HfZrSi (Ima2) by GGA-PBEsol => unit cell volume (12 atoms) 222.2 Å³, volume per atom 18.52 Å³
WNbSe4 (P-6m2) by GFN1-xTB (tight binding) => volume of the unit cell 109.9 Å³, number of atoms in the cell 6
BiSbSe3 (R3m) by DFT-LDA => conventional cell volume (hexagonal axes) 395.2 Å³, number of atoms in the cell 15
Ho2SrTe4 (Pnma) by r2SCAN+rVV10 => volume of the unit cell (Z = 4) 940.2 Å³
AgRe4 (I4/mmm) by GGA-PBEsol => unit cell volume (10 atoms) 149.8 Å³, volume per atom 14.98 Å³
Al2Li2Se3Te (C2) by PET-OMAD-S (machine-learned potential) => unit cell volume 390.5 Å³, number of formula units Z 2, volume per atom 24.40 Å³
CuAt (F-43m) by r2SCAN+rVV10 => unit cell volume (8 atoms) 237.7 Å³
Ta3O6N (Cm) by r²SCAN => volume of the unit cell (Z = 6) 825.0 Å³
In9Co2K (P6/mmm) by MACE-MPA-0 (machine-learned potential) => unit cell volume 295.2 Å³, number of formula units Z 1
Mo2CrRbO8 (P-3m1) by r²SCAN => cell volume (Z = 1) 206.4 Å³, volume per atom 17.20 Å³
MnNiTl2O6 (R3) by r2SCAN+U => unit-cell volume (hexagonal axes) 353.4 Å³, number of atoms in the cell 30
Mn8O13F3 (P1) by r2SCAN+U => cell volume (24 atoms) 235.2 Å³, volume per atom 9.800 Å³
cerium(IV) silicate (I4_1/amd) by HSE => volume of the unit cell (24 atoms) 300.0 Å³
Nb4Ca2Ba3O15 (P3m1) by SevenNet-0+D3(BJ) (machine-learned potential) => unit cell volume (24 atoms) 338.0 Å³
Cs2MnPdCl6 (I4/mmm) by r2SCAN+U+rVV10 => unit-cell volume 538.6 Å³, number of atoms in the cell 20, volume per atom 26.93 Å³
Cu2Ge (P4/nmm) by GGA-PBEsol => cell volume 80.82 Å³, number of formula units Z 2
Sn5MgO6 (Pm) by r2SCAN+D3(BJ) => unit cell volume 217.0 Å³, number of formula units Z 1, volume per atom 18.08 Å³
AlZn5Ag4 (P4/mmm) by GGA-PBEsol => cell volume V 152.4 Å³, number of atoms in the cell 10
ZrTi2Nb6 (Fmmm) by GGA-PBEsol (remark: doubtful: it relaxed to a cell whose proportions differ from the given one's by over 8%) => cell volume V 639.1 Å³, number of atoms in the cell 36, volume per atom 17.75 Å³
Co2YH6 (Fm-3m) by GGA-PBEsol => conventional cell volume (Z = 4) 287.6 Å³
Al3CuNi2Y3 (P-62m) by r²SCAN => unit cell volume (9 atoms) 164.7 Å³
Bi4Ag2Au (C2/m) by HSE => unit-cell volume 369.0 Å³, number of atoms in the cell 14
pyrite-type silicon diphosphide (Pa-3) by revPBE => conventional cell volume 191.6 Å³, number of formula units Z 4, volume per atom 15.97 Å³
AgBaGe (P4/nmm) by HSEsol => unit-cell volume 162.0 Å³, number of atoms in the cell 6, volume per atom 27.00 Å³
GaMn3Cr2 (P4/mmm) by OFR2 => volume of the conventional unit cell 66.96 Å³, number of atoms in the cell 6, volume per atom 11.16 Å³
Ir2FeMo (P4/mmm) by HSE => unit cell volume (Z = 1) 53.19 Å³
RuAl12 (Im-3) by r²SCAN => cell volume 416.0 Å³, number of formula units Z 2
YLa2SbP (Pmc2_1) by GGA-PBEsol => unit cell volume (10 atoms) 273.7 Å³
SrHfV2O8 (P-3m1) by r2SCAN0 => unit-cell volume (Z = 1) 184.1 Å³
SnPbTe2 (P4/mmm) by GGA-PBE => volume of the unit cell (4 atoms) 136.2 Å³, volume per atom 34.06 Å³
Bi4GeTe7 (P-3m1) by r2SCAN+rVV10 => unit cell volume (Z = 1) 402.1 Å³, volume per atom 33.51 Å³
ruthenium aluminide (R-3m) by GGA-PBEsol => volume of the conventional unit cell (hexagonal axes, 6 atoms) 82.69 Å³